Calculated properties

potassium copper phosphate (KCuPO4) (Pbca) was studied in HSE06, where its largest magnitude of the magnetisation integrated over one Cu-centred atomic sphere equals 0.75 Bohr magnetons.
Within HSE06, a defect pair of antisite Si on the Hf sublattice and a substitutional Ti impurity at the Hf site (Si_Hf–Ti_Hf) in hafnium orthosilicate (HfSiO4) (I4_1/amd) (remark: the host may rearrange around Si_Hf–Ti_Hf(+2); the host may rearrange around Si_Hf(+2)) is found to have a complex binding energy (positive if bound) for Fermi level at the valence band maximum of 0.33 eV.
Within HSE06, LaCoGe (P4/nmm) (spins alternating (100) planes) is found to have a net magnetization of 0.00 μB per atom.
Experiment gives MgS (Fm-3m) a refractive index of 2.271 (at 589 nm, 298 K). Experiment gives MgS (rock-salt, Fm-3m) an electronic permittivity of 5.11. Within r2SCAN, magnesium sulphide (MgS) (R3m) is found to have an electronic part of the relative permittivity (εel) of 3.76, a lattice contribution to the permittivity ε_latt of 2.54, an index of refraction of 1.94, a birefringence of 0.014, a below-gap reflectance of 0.102 and an electronic polarizability volume of 5.19 Å³ per formula unit.
Electrons in delafossite CuRhO2 (R-3m) was studied in HSE06 + SOC, where its S (900 K, doping 1e+18 cm⁻³) equals -732 μV/K, its S (900 K, doping 1e+19 cm⁻³) equals -534 μV/K, its S (900 K, doping 1e+20 cm⁻³) equals -337 μV/K and its S (900 K, doping 1e+21 cm⁻³) equals -156 μV/K.
SrBi2Mo4O16 (C2/c) was studied in r2SCAN, where its stiffness matrix element C44 equals 22.9 GPa, its stiffness matrix element C55 equals 24.0 GPa, its stiffness matrix element C66 equals 31.0 GPa, its stiffness matrix element C15 equals -4.5 GPa, its stiffness matrix element C25 equals 0.9 GPa and its stiffness matrix element C35 equals 12.0 GPa.
Within r²SCAN+rVV10, P63/mmc Co(0001) on Fm-3m SrCl2(111) is found to have a shortest interfacial contact distance of 2.61 angstrom and an interface dipole Δ of 1.21 eV.
LaHfPt2Al (I-4m2) was studied in r2SCAN, where its ΔHf equals -1.12 eV per atom.